Computed values

hybrid DFT (HSE06) gives FrFe₂F₆ [I4₁/amd] a sizes of the largest moments within atomic spheres (Fe) of 3.84 μB and a sizes of the largest moments within atomic spheres (F) of 0.11 μB.
hybrid DFT (HSE06) gives Be2Mg4Te3Se2S [Cm] a mean electron effective mass of 0.26 electron masses.
DFT (r2SCAN) predicts that MgSc₄Zr [P4/mmm] has a volume of 24.1 Å³ per atom.
DFT (r2SCAN) predicts that CeOSe [P4/nmm] has a mean Bader charge (Ce) of 2.13 e, a mean Bader charge (O) of -1.22 e and a mean Bader charge (Se) of -0.91 e.
DFT (r2SCAN) predicts that Sc₃MgN [Pm-3m] has a bulk modulus of 96 GPa.
DD-RSH-CAM predicts that beryllium telluride [P4₂/mnm] has a computed band gap of 2.91 eV. When BeTe (F-43m) is measured, the band gap is 2.8 eV.
r²SCAN with HSE06 band edges gives a Sr dopant on a Si site in alpha-silicon nitride [P31c] (on the 6c site with fractional coordinates (0.08, 0.51, 0)) an emission width at 300 K (electron capture at charge -1) of 0.68 eV.
r²SCAN+rVV10 predicts that C13H9Cu2N3O4 [Pc] has a mean electron effective mass of 2.50 electron masses.
DFT (r2SCAN) gives Hf3Zn2Al3 [Cmcm] a formation energy of -0.39 eV per atom.
r²SCAN+U predicts that K₂TlUCl₈ [P2/m] has a hole mass (at 5° from [101]) of 0.60 m_e and a hole mass (at 7° from [10−1]) of 6.5 m_e.
r²SCAN+U predicts that Zn7Fe22O40 [P1] has a shear modulus of 71 GPa and a Young's modulus of 188 GPa.
DFT (r2SCAN) predicts that Ba₂LaAg₂ [P2₁/m] has a volume of 36.6 Å³ per atom.
hybrid DFT (HSE06) predicts that YCuW2O8 [P2/c] (remark: without LO-TO splitting) has a highest zone-center phonon frequency of 922 cm⁻¹.
DFT (r2SCAN) predicts that SbAsSe₄ [Cm] (remark: doubtful: it includes the strain energy of another functional's geometry) has a formation energy of -0.14 eV per atom.
DFT (r2SCAN) predicts that a dilute Mn solute in Ti7TaN8 [Fm-3m] (remark: it replaces Ta; with a chemical potential of -1.56 eV for the replaced atom) has a heat of solution from its element of -0.42 eV.
DFT (r2SCAN) gives GaN with an a-Zr₀.₉Dy₀.₁O₁.₉₅ overlayer (remark: a learned potential made the glass) an insulator density of 5.564 g/cm³ and an insulator's optical permittivity of 4.423.